1. monoclinic Cs₅BiMo₄O₁₆ [No. 15], antisite Mo on the Bi sublattice (Mo_Bi): r2SCAN with HSE06 band edges (3+/2+) level relative to the valence band maximum 1.14 eV, (3+/2+) level's depth below the conduction band minimum 3.73 eV, (2+/1+) level relative to the valence band maximum 1.91 eV, (2+/1+) level's depth below the conduction band minimum 2.96 eV, (1+/0) level relative to the valence band maximum 2.73 eV, donor ionization energy (1+/0) 2.14 eV
2. rhombohedral LaPd₂Ga [No. 166]: r²SCAN frequency of the lowest Γ-point optical mode (negative values denote imaginary frequencies) 83.87 cm⁻¹
3. orthorhombic Ag₃TeF₇ [No. 36]: r²SCAN distance to the convex hull 61 meV atom⁻¹, atomisation energy per atom 3.16 eV per atom, mass density 5.39 g/cm3, E_form (SOC) -1.599 eV per atom
4. orthorhombic Rb₂InGaH₄ [No. 38]: r2SCAN+D4 (remark: doubtful) direction-averaged optical dielectric constant 5.437, direction-averaged n(0) 2.332